Computed values

compound; space group; system; expt.; theory; remark; ω_max(Γ) [cm^-1]
Ti3MgC; Pm-3m, no. 221; on the lattice of Ti3AlC; -; r2SCAN; without LO-TO splitting; 698
Ba3Tm2O5Cl2; I4/mmm; -; -; r2SCAN; without LO-TO splitting; 705
SrMnAlIn2; P4/mmm, no. 123; -; -; r2SCAN; "not the ground state; doubtful; without LO-TO splitting"; 419
MgRh2In; Fm-3m; -; -; LDA; without LO-TO splitting; 291
Mg7BeSi16O40; P2, no. 3; -; -; r2SCAN; without LO-TO splitting; 1223
MgNiAg4Si2S8; Amm2, no. 38; -; -; PET-OMat-S (machine-learned potential); without LO-TO splitting; 478
cubic perovskite LaScO3; Pm-3m; -; -; r2SCAN; without LO-TO splitting; 659
Ga3Al2AsN2P2; Cm; -; -; PET-OMAD-S (machine-learned potential); without LO-TO splitting; 672
InAuCu2Sn8; I4/mmm, no. 139; -; -; PBEsol; without LO-TO splitting; 153
AgCu2; Cmcm, no. 63; -; -; PBEsol; without LO-TO splitting; 225
ordered Cd0.75Zn0.25S0.75Te0.25; P3m1, no. 156; +1.5% biaxial strain in the (0001) plane; -; r2SCAN; without LO-TO splitting; 316
ordered Cs0.5Rb0.5LiHgTe2; Cmm2, no. 35; -; -; r2SCAN; without LO-TO splitting; 312
ScZr2NbO8; I-4, no. 82; -; -; PBEsol; without LO-TO splitting; 776
Ba4YCuW2O12; P4/mmm, no. 123; -; -; r2SCAN; "has imaginary modes; without LO-TO splitting"; 841
Ba3Ti2Se6; I4/mmm; on the lattice of Ba3Ti2S6; -; PBEsol; without LO-TO splitting; 350
Na2AsInTe4; P2/m; -; -; PBEsol; without LO-TO splitting; 186
SnCSi; P3m1, no. 156; -; -; LDA; without LO-TO splitting; 678
Bi3Ga5O12; Ia-3d; -; -; r2SCAN; without LO-TO splitting; 718
hafnium(IV) oxide (HfO2); Pca21, no. 29; -; HfO2 (monoclinic, P21/c): highest zone-centre phonon 774 cm⁻¹ (highest Raman-active mode, Raman spectroscopy); PBEsol; without LO-TO splitting; 726
Mg6IrRh2Cu3; C2/m; at 3 GPa; -; r2SCAN; without LO-TO splitting; 351
cubic trimagnesium dinitride; -; -; -; r2SCAN; without LO-TO splitting; 626
TiIr; Pnma, no. 62; -; -; PBEsol; without LO-TO splitting; 321
MgSc2Fe; P4/mmm; -; -; LDA; without LO-TO splitting; 292
In2SnO5; Pnma, no. 62; -; -; r2SCAN; without LO-TO splitting; 953